Computed values

Sc3Hf2 [C2/c] by DFT-r2SCAN => (ρλ)_max (worst transport axis) 22.1 ×10⁻¹⁶ Ω m², spin polarisation of the current -2 %
TaNi2Rh [Amm2] by DFT-r2SCAN => (ρλ)_max (worst transport axis) 57.8 ×10⁻¹⁶ Ω m²